First-principles data

Compound; Symmetry; Method; Result
monoclinic InO₇Si₂Y; C2, #5; LDA; "cell volume V (22 atoms) 266.9 Å³; volume per atom 12.13 Å³"
tetragonal AsIn₄P₂Sb; P4̄m2, #115; PBEsol; "volume of the unit cell 226.0 Å³; number of formula units Z 1; volume per atom 28.25 Å³"